The point defect Al_Zr in K2ZrSi3O9 (P6_3/m, no. 176) was studied in r2SCAN with HSE06 band edges (remark: further charges may be stable), where its E_ZPL (electron capture, initial charge 0) equals 4.52 eV, its relaxation energy for electron capture in charge state 0 equals 1.75 eV, its average phonon energy for electron capture in charge state 0 equals 81 meV, its lower bound to the Huang-Rhys S factor for electron capture at a centre in charge state 0 equals 21.7, its classical barrier height E_b for radiationless electron capture at defect charge 0 equals 1.10 eV and its vertical emission energy for radiative electron capture by the 0 state equals 2.77 eV.
Within r2SCAN with HSE06 band edges, the point defect N_O in CaAu2O4 (I4_1/a, no. 88) is found to have a zero-phonon transition energy for hole capture by the q = -1 defect of 2.56 eV, a reorganization energy for hole capture by the q = -1 defect of 0.35 eV, a ⟨ħω⟩ (h⁺ capture, initial q = -1) of 51 meV, a lower bound on the HR factor for hole capture at charge -1 of 6.9, a classical barrier ΔE_b for non-radiative hole capture in the -1 charge state of 3.51 eV and a vertical emission energy for radiative hole capture by the -1 state of 2.21 eV.